Calculated properties

formula & symmetry & method & result \\
\hline
tetragonal AuRu3Y4 & P4/mmm & r²SCAN & n(Y 4d) per atom summed over filled states 2.1; occupied Y 4d band centre relative to EF -1.97 eV; n(Ru 4d) per atom summed over filled states 7.5; occupied Ru 4d band centre relative to EF -1.61 eV; n(Au 5d) per atom summed over filled states 9.6; occupied Au 5d band centre relative to EF -5.18 eV \\
tetragonal Ga2AuRh4Cr & P4/mmm & r²SCAN & n(Cr 3d) per atom summed over filled states 4.8; occupied Cr 3d band centre relative to EF -2.22 eV; n(Rh 4d) per atom summed over filled states 8.4; occupied Rh 4d band centre relative to EF -2.41 eV; n(Au 5d) per atom summed over filled states 9.5; occupied Au 5d band centre relative to EF -4.78 eV \\
TaNb4Al & C2/m & r²SCAN & n(Ta 5d) per atom summed over filled states 3.9; occupied Ta 5d band centre relative to EF -1.84 eV; n(Nb 4d) per atom summed over filled states 4.3; occupied Nb 4d band centre relative to EF -1.90 eV; n(Al 3p) per atom summed over filled states 2.3; occupied Al 3p band centre relative to EF -2.65 eV \\
trigonal VNpNaCl6 & P-31c & r²SCAN+U & n(Np 6d) per atom summed over filled states 1.6; n(Np 5f) per atom summed over filled states 4.2; Np 5f-band center vs. VBM (occupied states) -0.41 eV; n(V 3d) per atom summed over filled states 3.6; V 3d-band center vs. VBM (occupied states) -0.96 eV; n(Cl 3p) per atom summed over filled states 5.5 \\
Mg4RhAu2 & R-3m & r²SCAN & n(Rh 4d) per atom summed over filled states 9.0; occupied Rh 4d band centre relative to EF -1.79 eV; n(Au 5d) per atom summed over filled states 9.8; occupied Au 5d band centre relative to EF -5.10 eV \\
Ba2LaRuO6 & R-3 & r²SCAN & n(Ba 5p) per atom summed over filled states 5.9; Ba 5p-band center vs. VBM (occupied states) -11.53 eV; n(La 5d) per atom summed over filled states 1.4; La 5d-band center vs. VBM (occupied states) -3.02 eV; n(La 4f) per atom summed over filled states 0.3; La 4f-band center vs. VBM (occupied states) -1.96 eV \\
C4H3NO3 & P21/c & r²SCAN+rVV10 & n(N 2p) per atom summed over filled states 3.8; N 2p-band center vs. VBM (occupied states) -6.56 eV \\
tetragonal CuNi2La5 & I4/mcm & r²SCAN & n(Cu 3d) per atom summed over filled states 9.7; occupied Cu 3d band centre relative to EF -2.85 eV \\
monoclinic ordered PdSn0.25Si0.75 & Pm & r²SCAN & n(Pd 4d) per atom summed over filled states 9.2; occupied Pd 4d band centre relative to EF -4.35 eV; n(Sn 5s) per atom summed over filled states 1.4; occupied Sn 5s band centre relative to EF -7.98 eV; n(Sn 5p) per atom summed over filled states 2.6; occupied Sn 5p band centre relative to EF -4.06 eV \\
orthorhombic Ga8Zn3Ca3 & Immm & r²SCAN & n(Zn 3d) per atom summed over filled states 10; occupied Zn 3d band centre relative to EF -7.81 eV; n(Ga 4s) per atom summed over filled states 1.2; occupied Ga 4s band centre relative to EF -6.70 eV; n(Ga 4p) per atom summed over filled states 2.6; occupied Ga 4p band centre relative to EF -3.40 eV \\
tetragonal ordered TiFeCoIn0.5Ga0.5 & P-4m2 & r²SCAN & n(Ti 3d) per atom summed over filled states 3.0; occupied Ti 3d band centre relative to EF -1.81 eV; n(Fe 3d) per atom summed over filled states 6.9; occupied Fe 3d band centre relative to EF -1.92 eV; n(Co 3d) per atom summed over filled states 7.9; occupied Co 3d band centre relative to EF -2.01 eV \\
orthorhombic VSr3Br8 & C222 & r²SCAN+U+rVV10 & n(V 3d) per atom summed over filled states 3.6; V 3d-band center vs. VBM (occupied states) -0.69 eV; n(Br 4p) per atom summed over filled states 5.7; Br 4p-band center vs. VBM (occupied states) -2.60 eV \\
cubic NiFe12Ge3 & Pm-3m & r²SCAN & n(Ge 4p) per atom summed over filled states 3.4; occupied Ge 4p band centre relative to EF -4.61 eV \\
triclinic UCuF6 & P-1 & r²SCAN+U & n(Cu 3d) per atom summed over filled states 9.2; Cu 3d-band center vs. VBM (occupied states) -2.54 eV; n(U 6d) per atom summed over filled states 1.1; U 6d-band center vs. VBM (occupied states) -5.97 eV; n(U 5f) per atom summed over filled states 2.6; U 5f-band center vs. VBM (occupied states) -1.56 eV \\
monoclinic SnCd2Cs2Te4 & C2/m & r²SCAN+rVV10 & n(Sn 5p) per atom summed over filled states 1.9; n(Te 5s) per atom summed over filled states 1.9; Te 5s-band center vs. VBM (occupied states) -10.83 eV; n(Te 5p) per atom summed over filled states 4.9; Te 5p-band center vs. VBM (occupied states) -2.11 eV \\
Cu5GaSi & Cmcm & r²SCAN & n(Si 3p) per atom summed over filled states 3.4; occupied Si 3p band centre relative to EF -4.65 eV \\
monoclinic CoCsHP3O10 & C2 & r²SCAN+U & n(P 3p) per atom summed over filled states 1.1; P 3p-band center vs. VBM (occupied states) -5.50 eV; n(O 2p) per atom summed over filled states 5.0; O 2p-band center vs. VBM (occupied states) -3.00 eV \\
C9H16O3 & P21 & r²SCAN+rVV10 & n(C 2p) per atom summed over filled states 2.9; C 2p-band center vs. VBM (occupied states) -4.16 eV; n(H 1s) per atom summed over filled states 0.7; H 1s-band center vs. VBM (occupied states) -4.60 eV; n(O 2p) per atom summed over filled states 4.6; O 2p-band center vs. VBM (occupied states) -3.37 eV \\
Hf2Ta2AlC3 & P63/mmc & r²SCAN & n(Hf 5d) per atom summed over filled states 2.8; n(Ta 5d) per atom summed over filled states 3.9; occupied Ta 5d band centre relative to EF -3.16 eV; n(Al 3p) per atom summed over filled states 2.2; occupied Al 3p band centre relative to EF -3.06 eV; n(C 2p) per atom summed over filled states 3.3 \\
rhombohedral Pd6La2As & R-3m & r²SCAN & n(La 5d) per atom summed over filled states 2.0; occupied La 5d band centre relative to EF -3.13 eV; n(La 4f) per atom summed over filled states 0.2; occupied La 4f band centre relative to EF -2.65 eV; n(Pd 4d) per atom summed over filled states 9.3; occupied Pd 4d band centre relative to EF -3.23 eV \\
monoclinic Al9Ni3Sr2 & C2/c & r²SCAN & n(Ni 3d) per atom summed over filled states 8.9; occupied Ni 3d band centre relative to EF -2.19 eV; n(Al 3p) per atom summed over filled states 2.3; occupied Al 3p band centre relative to EF -3.22 eV \\
tetragonal BiZnBaAs & I4/mmm & r²SCAN+rVV10 & n(Bi 6p) per atom summed over filled states 3.7; occupied Bi 6p band centre relative to EF -2.14 eV; n(As 4s) per atom summed over filled states 1.8; occupied As 4s band centre relative to EF -11.22 eV; n(As 4p) per atom summed over filled states 4.7; occupied As 4p band centre relative to EF -3.10 eV \\
tetragonal C29H28O4 & I-4 & r²SCAN+rVV10 & n(C 2p) per atom summed over filled states 2.8; C 2p-band center vs. VBM (occupied states) -4.70 eV; n(H 1s) per atom summed over filled states 0.7; H 1s-band center vs. VBM (occupied states) -5.51 eV; n(O 2p) per atom summed over filled states 4.2; O 2p-band center vs. VBM (occupied states) -4.51 eV \\
cubic AlMnCrW & F-43m & r²SCAN & n(W 5d) per atom summed over filled states 4.9; occupied W 5d band centre relative to EF -3.27 eV; n(Cr 3d) per atom summed over filled states 5.3; occupied Cr 3d band centre relative to EF -2.33 eV; n(Mn 3d) per atom summed over filled states 5.9; occupied Mn 3d band centre relative to EF -2.33 eV \\